SrPdSb2O6 in R3 by DFT (PBEsol) -> unit cell volume (hexagonal axes) 434.4 Å³, number of formula units Z 3
BaHgO2 in R-3m by DFT (PBE) -> unit cell volume (hexagonal axes, 12 atoms) 296.8 Å³, volume per atom 24.73 Å³
Fe3Co4Mn3 in P3m1 by MACE-MPA-0 (machine-learned potential) -> unit cell volume (10 atoms) 105.7 Å³
C11H12ClN3O in P-1 by r2SCAN+rVV10 -> unit cell volume 516.9 Å³, number of atoms in the cell 56